Calculated properties

Task: estimate the HSE06 with spin–orbit coupling result for holes in Mg6Bi2PN in Fm-3m.
Answer: Seebeck coefficient at 600 K (doping 1e+18 per cm³) 475 μV/K, Seebeck coefficient at 600 K (doping 1e+19 per cm³) 285 μV/K, Seebeck coefficient at 600 K (doping 1e+20 per cm³) 126 μV/K and Seebeck coefficient at 600 K (doping 1e+21 per cm³) 74 μV/K